First-principles data

compound, space group, theory, result
α-Zn3(PO4)2, C2/c, DFT (r2SCAN), Fröhlich α (electrons) 2.44; polaron binding energy E_pol (electron) 138 meV; polaron effective mass m*_p (electron) 0.73 m_0; valence-band Fröhlich constant 7.25; averaged LO-phonon energy E_LO 55 meV
monoclinic CaP4, "P21/c, no. 14", DFT (r2SCAN), Fröhlich α (electrons) 0.796; polaron binding energy E_pol (electron) 19 meV; polaron effective mass m*_p (electron) 0.85 m_0; valence-band Fröhlich constant 0.690; stabilisation energy of the hole polaron 17 meV; effective mass of the hole polaron 0.67 m_0
tetragonal BaSr2Hf2O7, "I4/mmm, no. 139", DFT (r2SCAN), Fröhlich α (electrons) 2.91; polaron binding energy E_pol (electron) 178 meV; polaron effective mass m*_p (electron) 1.3 m_0; valence-band Fröhlich constant 4.77; stabilisation energy of the hole polaron 296 meV; averaged LO-phonon energy E_LO 58 meV
Ag2InGaTe4, I-4, r2SCAN+rVV10 and r2SCAN, Fröhlich α (electrons) 0.133; polaron binding energy E_pol (electron) 2.8 meV; polaron effective mass m*_p (electron) 0.074 m_0; valence-band Fröhlich constant 0.265; stabilisation energy of the hole polaron 5.6 meV; averaged LO-phonon energy E_LO 21 meV
Cs2SiF6, Fm-3m, DFT (r2SCAN), Fröhlich α (electrons) 5.21; polaron binding energy E_pol (electron) 157 meV; polaron effective mass m*_p (electron) 2.3 m_0; valence-band Fröhlich constant 45.0; averaged LO-phonon energy E_LO 28 meV
monoclinic Pb2NbO2(SeO3)2Cl, "P21, no. 4", DFT (r2SCAN), Fröhlich α (electrons) 6.81; valence-band Fröhlich constant 8.10; averaged LO-phonon energy E_LO 43 meV
MgHgSi2P4, I-4, DFT (r2SCAN), Fröhlich α (electrons) 0.270; polaron binding energy E_pol (electron) 10 meV; polaron effective mass m*_p (electron) 0.31 m_0; averaged LO-phonon energy E_LO 37 meV
monoclinic Na(H3PO4)(HSO4), "P21, no. 4", r2SCAN+rVV10 and r2SCAN, Fröhlich α (electrons) 2.74; polaron binding energy E_pol (electron) 201 meV; polaron effective mass m*_p (electron) 0.92 m_0; valence-band Fröhlich constant 17.1; averaged LO-phonon energy E_LO 71 meV